Simulation summary

Y$_{3}$CuGeSe$_{7}$ (space group P6$_{3}$), at 300 K / r²SCAN / lattice component of thermal conductivity (κ$_{l}$) 1.3 W m-1 K-1 / lattice thermal conductivity κ$_{pure}$ of isotopically pure material 1.4 W m-1 K-1 / lattice thermal conductivity κ$_{L}$ for 100 nm grains 1.0 W m-1 K-1 / lattice thermal diffusivity 0.79 mm²/s / volumetric specific heat at constant volume 1.68 MJ/(m³ K) / heat-capacity-weighted anharmonic linewidth-to-frequency ratio in percent 2.4
Cu$_{2}$CdSiS$_{4}$ (space group I-42m), at 300 K / r²SCAN / lattice component of thermal conductivity (κ$_{l}$) 4.3 W m-1 K-1 / lattice thermal conductivity κ$_{pure}$ of isotopically pure material 4.4 W m-1 K-1 / lattice thermal conductivity κ$_{L}$ for 100 nm grains 2.0 W m-1 K-1 / lattice thermal diffusivity 2.2 mm²/s / volumetric specific heat at constant volume 1.92 MJ/(m³ K) / heat-capacity-weighted anharmonic linewidth-to-frequency ratio in percent 3.4
LiSrAs (space group Pnma), at 300 K / r²SCAN / a-axis lattice thermal conductivity 2.2 W m-1 K-1 / κ$_{ph}$ ∥ b 3.4 W m-1 K-1 / c-axis lattice thermal conductivity 1.9 W m-1 K-1
Be$_{2}$GeSiAs$_{4}$ (space group I-4), at 600 K / r²SCAN / lattice component of thermal conductivity (κ$_{l}$) 26 W m-1 K-1 / lattice thermal conductivity κ$_{pure}$ of isotopically pure material 26 W m-1 K-1 / lattice thermal conductivity κ$_{L}$ for 100 nm grains 10 W m-1 K-1 / lattice thermal diffusivity 13 mm²/s / volumetric specific heat at constant volume 2.04 MJ/(m³ K) / heat-capacity-weighted anharmonic linewidth-to-frequency ratio in percent 0.83